formula; space group; case; theory; result
Li8Pb3; R-3m; -; DFT (r2SCAN); "states at the Fermi level per eV per atom of its element (Pb 6s) 0.015; states at the Fermi level per eV per atom of its element (Pb 6p) 0.58"
Nb3W4Mo; I4/mmm; I4/mmm order with 50% unlike pairs; PET-OMat-S (machine-learned potential); "transverse speed of sound in a polycrystal 2.397 km/s; elastic Debye temperature 313.3 K"
BiGaTeCl₄; I4̄; Te(3d) photoemission peak, reference: NiTe2, in space group 164; DFT (r2SCAN); "binding energy from the valence band top 571.75 eV; binding energy shift -0.87 eV; initial state part of the shift -1.88 eV; screening part of the shift 1.01 eV"
Hf₅Ti; Imm2; -; DFT (r2SCAN); cohesive energy with spin-orbit coupling 5.77 eV/atom
fcc Pd(111)/cubic RuAl(111); -; -; r2SCAN+rVV10; "work of separation 4.51 J/m²; shortest distance across 2.32 Å; contact potential 0.673 eV"
Fm-3m TiN(100) on R-3 ZnSnF6(11-20); -; -; r2SCAN+rVV10; "shortest distance across 1.90 Å; interface dipole -3.19 eV"
HfZr3O; Pm-3m; -; DFT (r2SCAN); volume 18.6 Å³ per atom
Ni₂CuIn₄; R3̄m; on the lattice of Ni2AuIn4; DFT (r2SCAN); bulk modulus 67 GPa